DFT results

C1 Nb8 (P-1) by r2SCAN meta-GGA -> density 8.31 g/cm³, energy above competing phases 23 meV/atom, cohesive energy 6.74 eV/atom, states at Fermi level 0.99 per eV per atom
Ni2 Si2 Y1 (I4/mmm) by r2SCAN meta-GGA -> density 5.89 g/cm³, energy above competing phases -60 meV/atom, cohesive energy 5.43 eV/atom, states at Fermi level 0.60 per eV per atom
Cr1 Mn1 Si2 (P2_1) by r2SCAN meta-GGA -> density 5.70 g/cm³, energy above competing phases 42 meV/atom, cohesive energy 4.27 eV/atom, states at Fermi level 0.20 per eV per atom
Co1 Fe3 N4 (Pc) by DFT (PBEsol) -> density 6.424 g/cm³, mean distance to the nearest neighbour 1.801 Å, lattice constant a 5.099 Å, lattice constant b 5.936 Å, lattice constant c 5.105 Å, β of the conventional cell 109.0 °
Ge1 Sn6 (R-3) by r2SCAN meta-GGA -> density 5.58 g/cm³, energy above competing phases 22 meV/atom, cohesive energy 3.33 eV/atom, states at Fermi level 0.01 per eV per atom
non-crystalline As38Sb23Te39 by r2SCAN+rVV10 (remark: a learned potential made the glass) -> density 5.58 g/cm³
non-crystalline 56.8ZrO2–18.3Al2O3–24.9HfO2 (mol%) by r2SCAN+rVV10 (remark: a learned potential made the glass) -> density 5.75 g/cm³
YMgO (Cmce) by r2SCAN meta-GGA -> density 3.41 g/cm³, energy above competing phases 66 meV/atom, cohesive energy 5.02 eV/atom, states at Fermi level 0.17 per eV per atom